Calculated properties

When B2 VRu (Pm-3m) (+2% biaxial strain in the (110) plane) is calculated with MS1, the density of states within about 0.2 eV of the Fermi level is 1.566 states/eV per atom, the mean Fermi velocity is 3.132 10⁵ m/s, the energy relative to the unstrained cell is 9.811 meV/atom and the mean in-plane stress, positive in tension is 6.667 GPa. In the lab, Cu2ZnSiS4 (Pmn21) shows a band gap of 3.1 eV (wurtz-stannite, indirect, E parallel to c, extrapolated to 0 K). When wurtz-stannite copper zinc silicon sulfide (on the r2SCAN structure) is calculated with CAM-B3LYP, the theoretical band gap is 5.52 eV. We ran r²SCAN on AgZrVO5 (C2/c, No. 15) and found that its electrons per atom (filled shells, O 2p) is 4.9 and its band centre from the valence band top (filled shells, O 2p) is -3.13 eV. When Be-site Al (Al_Be) in MgBeSn2P4 (I-4, No. 82) (in the growth that favours it most) is calculated with r2SCAN with HSE06 band edges (remark: further charges may be stable), the formation energy with Fermi level at valence band top (charge +1) is -0.91 eV. We ran r2SCAN with HSE06 band edges on La on Sr's site in tetragonal SrSnO3 (I4/mcm) (in the growth that favours it most) and found that its formation energy with Fermi level at valence band top (charge +1) is -3.05 eV and its formation energy with Fermi level at valence band top (charge 0) is 0.42 eV. When W3Fe5 (P4/mmm, No. 123) (at 4.5 GPa) is calculated with MACE-MPA-0 (machine-learned potential), the volume is 12.7 Å³ per atom. When BaLa2Mg (P4mm, No. 99) is calculated with r²SCAN, the magnetisation is 0.061 T and the spin polarisation at Fermi level is 3 %. When Sc5MgSb6 (C2/m, No. 12) is calculated with r2SCAN+rVV10, the states at Fermi level with spin-orbit coupling is 0.21 per eV per atom. When Zr3TaRu4 (R-3m) is calculated with r²SCAN, the wavelength (dip in reflectance) is 580 nm and the reflectance (dip in reflectance) is 50 %. We ran r2SCAN and r2SCAN+rVV10 on ZrSnSe4 (Imm2, No. 44) (remark: signs depend on the cell's orientation) and found that its Pockels coefficient (r51) is 6.90 pm/V, its Pockels coefficient (r33) is 3.24 pm/V, its Pockels coefficient (r23) is 3.18 pm/V, its Pockels coefficient (r13) is 1.56 pm/V and its Pockels coefficient (r42) is 0.55 pm/V. When NiO (Fm-3m) (-0.8% biaxial strain in the (001) plane) is calculated with r²SCAN (remark: not the ground state), the lowest optical phonon at the zone centre (negative if imaginary) is 237.4 cm⁻¹. We ran PBEsol on Pt9MgAl2 (P-3m1, No. 164) and found that its bulk modulus is 239 GPa.